double perovskite InCuCs2Br6; LDA; conventional cell volume: 1150 Å³; number of formula units Z: 4; volume per atom: 28.75 Å³
Ti39N41 (P-3m1, #164); r2SCAN; conventional cell volume: 758.4 Å³; number of atoms in the cell: 80; volume per atom: 9.480 Å³
RuCuO3F (P-1, #2); r2SCAN+U; conventional cell volume: 140.4 Å³; number of formula units Z: 2
Hf3S2Se3Te (Cm); rVV10; conventional cell volume: 463.0 Å³; number of formula units Z: 2
PbGa2Br6 (R3, #146); r2SCAN+D3(BJ); conventional cell volume (hexagonal axes): 899.3 Å³; number of atoms in the cell: 27
AlNbHf2 (Cmcm, #63); r2SCAN; conventional cell volume (Z = 4): 308.0 Å³
SnPbSe2 (P4/mmm, #123); r2SCAN; conventional cell volume: 113.7 Å³; number of formula units Z: 1; volume per atom: 28.42 Å³
Hf3BaO6 (R3m, #160); PBE; conventional cell volume (hexagonal axes): 409.0 Å³; number of atoms in the cell: 30
ScSeCl (Pmmn, #59); PBE; conventional cell volume (6 atoms): 172.6 Å³
aluminium sulphide (Cmc21, #36); LDA; conventional cell volume (Z = 4): 375.1 Å³
InSi (Cccm, #66); PBEsol; conventional cell volume: 3701 Å³; number of atoms in the cell: 160; volume per atom: 23.13 Å³
ZnLi2Ge (F-43m, #216); PET-MAD-S 1.6 (machine-learned potential); conventional cell volume (16 atoms): 224.4 Å³
CoPt3Cu5 (Fmm2); MACE-MPA-0 (machine-learned potential); conventional cell volume (36 atoms): 478.2 Å³
BeZnTeS (Pm); SevenNet-l3i5+D3(BJ) (machine-learned potential); conventional cell volume (Z = 2): 165.0 Å³
manganese disilicide (I4/mcm, #140); LDA; conventional cell volume (12 atoms): 144.3 Å³
Zn2TlLiSe4 (I-42m, #121); r2SCAN+rVV10; conventional cell volume (16 atoms): 389.6 Å³
NiCoMn2Ba2P4 (C222, #21); LDA; conventional cell volume (20 atoms): 341.3 Å³
IrLiRb2I6 (P-3m1, #164); PBEsol; conventional cell volume (Z = 1): 373.9 Å³
SrCu2SiS4 (I-4); PBEsol; conventional cell volume (Z = 2): 330.3 Å³; volume per atom: 20.65 Å³
orthorhombic distrontium germanide; MACE-MPA-0 (machine-learned potential); conventional cell volume: 403.1 Å³; number of atoms in the cell: 12; volume per atom: 33.59 Å³
Ga2NbZr3N2 (P3m1, #156); r2SCAN; conventional cell volume (Z = 1): 124.7 Å³
Cs3Mn2GeCl9 (R3m); r2SCAN+rVV10; conventional cell volume (hexagonal axes, Z = 3): 1266 Å³
AgLuRb2Cl6 (Fm-3m, #225); PBEsol; conventional cell volume: 1131 Å³; number of formula units Z: 4; volume per atom: 28.27 Å³
orthoferrite SmFeO3 (Pnma); r2SCAN; conventional cell volume (Z = 4): 232.4 Å³
Mo3Rh (Pm-3n); HSE03+SOC; conventional cell volume: 120.0 Å³; number of atoms in the cell: 8
Al2ZnSiN4 (I-42m, #121); HSE06; conventional cell volume: 165.0 Å³; number of atoms in the cell: 16
ZrLa2N3 (P-3m1, #164); r2SCAN; conventional cell volume: 95.04 Å³; number of atoms in the cell: 6; volume per atom: 15.84 Å³
CdCaAg4La2 (P4/mmm, #123); PBE; conventional cell volume (Z = 1): 202.7 Å³; volume per atom: 25.33 Å³
ZnPtHfMg (P42/mmc, #131); HSE06; conventional cell volume (8 atoms): 137.3 Å³
Zr5Si3S (P63/mcm, #193); PBEsol; conventional cell volume (Z = 2): 319.3 Å³; volume per atom: 17.74 Å³
ordered NaZnGe0.5Sn0.5 (P-6m2, #187); PBEsol; conventional cell volume: 123.1 Å³; number of atoms in the cell: 6
PbCu7 (I4/mmm, #139); r2SCAN; conventional cell volume: 211.7 Å³; number of atoms in the cell: 16; volume per atom: 13.23 Å³